- tetragonal La2Pt3GaGe4 in P-4m2, No. 115: r2SCAN meta-GGA volume 19.6 Å³ per atom
- monoclinic Cs2BeI4 in P2_1/m, No. 11: r2SCAN+rVV10 volume 43.0 Å³ per atom
- CaSc2Pd9 in R-3m: r2SCAN meta-GGA interband ε2 (3 eV) 14, interband ε2 (5 eV) 5.8
- monoclinic CaMgBr4 in C2/m, No. 12: r2SCAN+rVV10 hole density of states mass 1.9 m_e, effective density of valence states at 300 K 6.6e+19 per cm³, distance to the next valence band 0.16 eV
- rhombohedral Sc4Rh2PdAu in R-3m, No. 166: r2SCAN meta-GGA wavelength (dip in reflectance) 480 nm, reflectance (dip in reflectance) 27 %
- tetragonal LaZn2Ga2 in P4/nmm, No. 129: r2SCAN meta-GGA field gradient Vzz (La) 5.71 ×10²¹ V/m², field gradient's asymmetry (La) 0.00, quadrupole coupling size (La) 28.5 MHz, highest NQR line (La) 6.10 MHz
- La5CoBi2 in Pbam: r2SCAN+rVV10 mean Bader basin volume (La) 27.6 Å³, mean Bader basin volume (Co) 28.3 Å³, mean Bader basin volume (Bi) 43.2 Å³
- Na2Mg(CO3)2 in R-3: r2SCAN meta-GGA rms displacement at 298 K (Na, c) 0.133 Å, rms displacement at 298 K (Na, perpendicular to c) 0.112 Å, rms displacement at 298 K (Mg, c) 0.087 Å, rms displacement at 298 K (Mg, perpendicular to c) 0.081 Å, rms displacement at 298 K (C, c) 0.088 Å, rms displacement at 298 K (C, perpendicular to c) 0.079 Å
- monoclinic Tl2Ag2US4 in C2/m, No. 12: r2SCAN meta-GGA formation energy -0.86 eV per atom
- AuGaAl in P42/mmc: r2SCAN meta-GGA unscreened plasma energy of free electrons 7.84 eV, least unscreened plasma energy over polarisations 7.68 eV, lowest plasmon 15.15 eV, plasmonic quality −ε1/ε2 at 633 nm 0.31, sunlight absorbed by an opaque piece 29 %, daylight through a 10 nm film 33 %
- triclinic C22H28Ag2N4O10S2 in P-1, No. 2: r2SCAN+rVV10 bulk modulus 23 GPa
- β-germanium nitride in P6_3/m, No. 176, (10-10)-plane biaxial strain: -3%, cell clamped out of plane: rMS-RPBEl calculated smallest direct gap 3.006 eV
- film of RhZn on amorphous ZrO2: r2SCAN with HSE06 band edges (remark: a learned potential made the glass; doubtful) hole barrier 3.77 eV
- Ta3B2(100)/NdOCl(001) stack: r2SCAN+rVV10 (remark: this method failed a lab check: work of separation) work of separation 0.696 J/m²
- triclinic CuNi2Ti3(PO4)6 in P1, No. 1: r2SCAN+U bulk over shear modulus 2.68, longitudinal sound speed 7.77 km/s, transverse sound speed 3.88 km/s, mean sound speed 4.35 km/s, Debye temperature 567 K, minimum lattice thermal conductivity 1.7 W/(m K)
- MgAgAs-type TiPtGe: r2SCAN + spin-orbit coupling (remark: The undoped crystal's own electrons and holes change the coefficient by 10 μV/K or more up to 10¹⁹ per cm³ at 900 K, and the second set's often at heavier doping and lower temperature too. Those values hang on the gap, and on giving electrons and holes the same relaxation time) undoped Seebeck coefficient with scattering by density of states (600 K) -368 μV/K, undoped Seebeck coefficient with scattering by density of states (900 K) -118 μV/K
- CsMg4P3 in P4/mmm: DFT (PBEsol) elastic Debye temperature 314.3 K
- Pm-3m MgAu(100) on Fm-3m Cu(100), fit 3: r2SCAN+rVV10 work of separation 2.63 J/m², shortest distance across 2.44 Å, contact potential 0.0966 eV
- zinc-blende HgSe in F-43m, -1.5% uniaxial strain along [111]: MACE-MPA-0 (machine-learned potential) lowest optical phonon at the zone centre (negative if imaginary) 105.0 cm⁻¹
- orthorhombic Cs2Pd3Se4 in Fmmm, No. 69: r2SCAN+rVV10 calculated least direct gap 1.30 eV
- tetragonal YCuOSe in P4/nmm, No. 129: r2SCAN meta-GGA mean Bader basin volume (Y) 13.5 Å³, mean Bader basin volume (Cu) 13.2 Å³, mean Bader basin volume (O) 12.6 Å³, mean Bader basin volume (Se) 26.2 Å³
- tetragonal La4ScAg in P4/mmm, No. 123: r2SCAN meta-GGA magnetic moment 0.05 μB per atom
- monoclinic Cu2HgSiTe3Se in Cm, No. 8, substitutional Eu on the Hg site (Eu_Hg), in the growth regime where the defect forms most readily: r2SCAN+rVV10 with HSE06 band edges formation energy with Fermi level at valence band top (charge +1) 1.63 eV, formation energy with Fermi level at valence band top (charge 0) 1.49 eV
- orthorhombic CaFe3O5 in Cmcm, No. 63, (132) slab: r2SCAN meta-GGA work function 3.60 eV
- rhombohedral Sr3La4O9 in R3, No. 146: r2SCAN meta-GGA powder d 2.21 pm/V, largest d with pump and harmonic polarised alike 3.17 pm/V, Miller ratio 0.102 pm/V
- Cu2GaAlO4 in P-3m1, at 600 K: r2SCAN meta-GGA frequency below which heat is carried in 100 nm grains (50%) 167 cm-1, frequency below which heat is carried in 100 nm grains (90%) 416 cm-1
- orthorhombic GaInS3 in Cmc2_1, No. 36: HSE06+D3(BJ) highest zone-centre vibration of the computed cell 406.8 cm⁻¹
- ZrTi2Ni3PdAs4 in Pm: r2SCAN meta-GGA (remark: metallic, and in good metals electrons carry most of the heat) bulk over shear modulus 2.22, longitudinal sound speed 5.57 km/s, transverse sound speed 2.95 km/s, mean sound speed 3.30 km/s, Debye temperature 393 K, minimum lattice thermal conductivity 1.0 W/(m K)
- cubic Co2Al3Si in Fd-3m, No. 227, neutral C interstitial (C_i), 24 atoms per supercell, pure elements as reference: DFT-LDA (remark: doubtful: it includes the strain energy of another functional's geometry) formation energy 2.55 eV
- monoclinic SrGa2As2 in P2/m, No. 10: HSE06 hybrid DFT calculated least direct gap 0.83 eV, calculated band gap with spin-orbit coupling 0.82 eV
- orthorhombic NaBaFe4As4 in Cmmm, No. 65: r2SCAN meta-GGA nearest neighbours (Fe–As) 2.43 Å, nearest neighbours (Na–As) 3.27 Å, nearest neighbours (Ba–As) 3.34 Å
- orthorhombic Cs2BeCl4 in Pnma, No. 62: r2SCAN+rVV10 mean Bader charge (Cs) 0.87 e, mean Bader charge (Be) 1.72 e, mean Bader charge (Cl) -0.87 e